{"compound": "BaAgAs", "space_group": "P63/mmc", "system": "at 300 K", "method": "r2SCAN+rVV10", "κL ∥ a (within one 100 nm grain) [W/(m K)]": 2.6, "κL ∥ b (within one 100 nm grain) [W/(m K)]": 2.6, "single-grain lattice thermal conductivity κl (c axis, 100 nm grain) [W/(m K)]": 2.0}
{"compound": "Sr₄SeS₃", "space_group": "No. 12", "system": "temp. 600 K", "method": "r2SCAN+rVV10", "κL ∥ a (within one 100 nm grain) [W/(m K)]": 2.5, "κL ∥ b (within one 100 nm grain) [W/(m K)]": 2.8, "single-grain lattice thermal conductivity κl (c axis, 100 nm grain) [W/(m K)]": 2.5}
{"compound": "VSnCa₂O₆", "space_group": "No. 14", "system": "temp. 600 K", "method": "r2SCAN+U", "κL ∥ a (within one 100 nm grain) [W/(m K)]": 2.9, "κL ∥ b (within one 100 nm grain) [W/(m K)]": 2.9, "single-grain lattice thermal conductivity κl (c axis, 100 nm grain) [W/(m K)]": 3.0}
{"compound": "ErKS₂", "space_group": "No. 166", "system": "temp. 300 K", "method": "r2SCAN+rVV10", "κL ∥ a (within one 100 nm grain) [W/(m K)]": 4.7, "κL ∥ b (within one 100 nm grain) [W/(m K)]": 4.7, "single-grain lattice thermal conductivity κl (c axis, 100 nm grain) [W/(m K)]": 1.7}
{"compound": "Na2Mg2FeH8", "space_group": "Pbam", "system": "at 300 K", "method": "r2SCAN", "κL ∥ a (within one 100 nm grain) [W/(m K)]": 4.2, "κL ∥ b (within one 100 nm grain) [W/(m K)]": 3.1, "single-grain lattice thermal conductivity κl (c axis, 100 nm grain) [W/(m K)]": 4.9}
{"compound": "SnIn₂SiP₄", "space_group": "No. 42", "system": "temp. 300 K", "method": "r2SCAN", "remark": "metallic, and in good metals electrons carry most of the heat; the lattice part leaves out scattering by electrons, so may be too high", "κL ∥ a (within one 100 nm grain) [W/(m K)]": 4.1, "κL ∥ b (within one 100 nm grain) [W/(m K)]": 3.8, "single-grain lattice thermal conductivity κl (c axis, 100 nm grain) [W/(m K)]": 3.3}
{"compound": "Ga₂InN₃", "space_group": "No. 9", "system": "temp. 600 K", "method": "r2SCAN", "κL ∥ a (within one 100 nm grain) [W/(m K)]": 14, "κL ∥ b (within one 100 nm grain) [W/(m K)]": 12, "single-grain lattice thermal conductivity κl (c axis, 100 nm grain) [W/(m K)]": 15}
{"compound": "GaFeZnO₄", "space_group": "No. 74", "system": "temp. 600 K", "method": "r2SCAN+U", "κL ∥ a (within one 100 nm grain) [W/(m K)]": 5.5, "κL ∥ b (within one 100 nm grain) [W/(m K)]": 5.4, "single-grain lattice thermal conductivity κl (c axis, 100 nm grain) [W/(m K)]": 5.4}
{"compound": "Ba₃SbBO₃", "space_group": "No. 194", "system": "temp. 300 K", "method": "r2SCAN+rVV10", "κL ∥ a (within one 100 nm grain) [W/(m K)]": 1.6, "κL ∥ b (within one 100 nm grain) [W/(m K)]": 1.6, "single-grain lattice thermal conductivity κl (c axis, 100 nm grain) [W/(m K)]": 1.4}
{"compound": "DyNaSe₂", "space_group": "No. 166", "system": "temp. 600 K", "method": "r2SCAN+rVV10", "κL ∥ a (within one 100 nm grain) [W/(m K)]": 2.0, "κL ∥ b (within one 100 nm grain) [W/(m K)]": 2.0, "single-grain lattice thermal conductivity κl (c axis, 100 nm grain) [W/(m K)]": 0.69}
{"compound": "Al₂BaTe₂Se₂", "space_group": "No. 66", "system": "temp. 600 K", "method": "r2SCAN+rVV10", "κL ∥ a (within one 100 nm grain) [W/(m K)]": 1.0, "κL ∥ b (within one 100 nm grain) [W/(m K)]": 0.49, "single-grain lattice thermal conductivity κl (c axis, 100 nm grain) [W/(m K)]": 0.46}
{"compound": "Mg2ZnRuO6", "space_group": "R3", "system": "at 300 K", "method": "r2SCAN", "κL ∥ a (within one 100 nm grain) [W/(m K)]": 2.4, "κL ∥ b (within one 100 nm grain) [W/(m K)]": 2.4, "single-grain lattice thermal conductivity κl (c axis, 100 nm grain) [W/(m K)]": 2.2}
{"compound": "Sr2Fe3O3S2", "space_group": "Pbam", "system": "at 300 K", "method": "r2SCAN", "κL ∥ a (within one 100 nm grain) [W/(m K)]": 1.2, "κL ∥ b (within one 100 nm grain) [W/(m K)]": 1.1, "single-grain lattice thermal conductivity κl (c axis, 100 nm grain) [W/(m K)]": 2.0}
{"compound": "LaB5O9", "space_group": "P21/c", "system": "at 300 K", "method": "r2SCAN", "κL ∥ a (within one 100 nm grain) [W/(m K)]": 3.5, "κL ∥ b (within one 100 nm grain) [W/(m K)]": 2.0, "single-grain lattice thermal conductivity κl (c axis, 100 nm grain) [W/(m K)]": 2.9}
{"compound": "Sn₃O₄", "space_group": "No. 135", "system": "temp. 300 K", "method": "r2SCAN", "κL ∥ a (within one 100 nm grain) [W/(m K)]": 2.8, "κL ∥ b (within one 100 nm grain) [W/(m K)]": 2.8, "single-grain lattice thermal conductivity κl (c axis, 100 nm grain) [W/(m K)]": 6.0}
{"compound": "MnMg₅Se₆", "space_group": "No. 12", "system": "temp. 300 K", "method": "r2SCAN", "κL ∥ a (within one 100 nm grain) [W/(m K)]": 2.8, "κL ∥ b (within one 100 nm grain) [W/(m K)]": 2.6, "single-grain lattice thermal conductivity κl (c axis, 100 nm grain) [W/(m K)]": 2.8}